Calculated properties

* KLaO$_{6}$Ti$_{2}$ (No. 123): GGA-PBE (remark: doubtful: the cells may differ in a second way, such as a distortion that only some of them made, so their differences needn't come from the stated change) unit cell volume (Z = 1) 122.2 Å³
* HfNb2Sn (P4/mmm): r²SCAN unit cell volume 78.20 Å³, number of formula units Z 1
* AlHNNa (No. 186): CAM-B3LYP unit cell volume (8 atoms) 89.21 Å³
* C$_{2}$NbY (No. 187): r²SCAN unit cell volume 54.24 Å³, number of formula units Z 1
* CuGaO$_{6}$Ti$_{2}$ (No. 12): r²SCAN unit cell volume 253.2 Å³, number of formula units Z 2, volume per atom 12.66 Å³
* tetragonal O$_{3}$PbTi (No. 99): GGA-PBEsol unit cell volume 63.50 Å³, number of formula units Z 1, volume per atom 12.70 Å³
* SeZr$_{2}$ (No. 194): GFN1-xTB (tight binding) (remark: doubtful: it relaxed to a cell whose proportions differ from the given one's by over 8%) unit cell volume 161.5 Å³, number of formula units Z 2
* RhSn2 (I4/mcm): MACE-MPA-0 (machine-learned potential) unit cell volume (12 atoms) 241.6 Å³
* Sr2GeTcO6 (P4/mmm): r²SCAN unit cell volume 117.6 Å³, number of formula units Z 1, volume per atom 11.76 Å³
* GeOs$_{2}$S$_{2}$Sn (No. 6): r²SCAN unit cell volume 103.4 Å³, number of atoms in the cell 6, volume per atom 17.24 Å³
* Ag$_{4}$NbPt (No. 10): r²SCAN unit cell volume 101.4 Å³, number of formula units Z 1, volume per atom 16.90 Å³
* BaAg2VS4 (I222): PET-OMat-S (machine-learned potential) unit cell volume (Z = 2) 385.3 Å³
* Co$_{3}$InN (No. 221): r²SCAN unit cell volume 55.80 Å³, number of formula units Z 1
* B5As2P3 (R3m): r²SCAN unit cell volume (hexagonal axes, Z = 3) 374.0 Å³, volume per atom 12.47 Å³
* TiO2(B) (C2/m): GGA-PBE unit cell volume 293.3 Å³, number of atoms in the cell 24
* ScHf4O9(OH) (Pca21): r²SCAN unit cell volume (64 atoms) 695.0 Å³, volume per atom 10.86 Å³
* Co4PdPt3 (Cm): EAM (force field) unit cell volume 203.6 Å³, number of atoms in the cell 16
* CsLi$_{3}$O$_{12}$Ta$_{4}$ (No. 204): r²SCAN unit cell volume 463.5 Å³, number of formula units Z 2
* PV (No. 109): r²SCAN unit cell volume (8 atoms) 105.4 Å³
* InNSc$_{2}$Y (No. 123): r²SCAN unit cell volume 96.30 Å³, number of formula units Z 1, volume per atom 19.26 Å³
* C$_{2}$GeHf$_{4}$Zn (No. 187): mBEEF unit cell volume (Z = 1) 126.3 Å³
* S$_{4}$Se$_{2}$TeZn$_{7}$ (No. 8): GGA-PBEsol unit cell volume 593.5 Å³, number of atoms in the cell 28
* Mg$_{2}$Pb$_{3}$ (No. 166): r²SCAN-L unit cell volume (hexagonal axes) 413.5 Å³, number of formula units Z 3
* Al$_{3}$Co$_{6}$Cr$_{2}$V (No. 71): PET-OMat-S (machine-learned potential) unit cell volume 280.4 Å³, number of formula units Z 2